crystal; space group; case; method; calculated direct gap Eg,dir [eV]; experimental value
zinc-blende GaP; F-43m; -; HSEsol; 2.757; smallest direct gap = 2.76 eV (300 K)
tetragonal magnesium fluoride; -; uniaxially strained by -1% along [001]; PBEsol+D3; 6.751; unstrained MgF2 (P42/mnm): band gap = 12.0 eV
InSc2Y3N6; No. 156; +0.5% equibiaxial strain in (0001); DFT-PBE; 1.078; -
beryllium sulfate; No. 82; -2.4% equibiaxial strain in (001); HSE06@PBE; 9.370; -
antifluorite sodium selenide; -; +3% equibiaxial strain in (001); HSE06@PBE; 2.744; -
InAl2P2As; P3m1; (11-20) surface, 6.0 Å film; PBE0@PBE; 1.994; -
wurtzite magnesium sulfide; -; -1.6% equibiaxial strain in (0001); GW (G0W0 from PBE); 5.255; -
zinc-blende AlP; F-43m; -; GW (G0W0 from PBE); 4.128; smallest direct gap = 3.62 eV (zincblende, 298 K)